GGA-PBEsol gives monoclinic HfSe2 [P21/c, monoclinic] an average first-shell bond length around the Se site of 2.707 Å.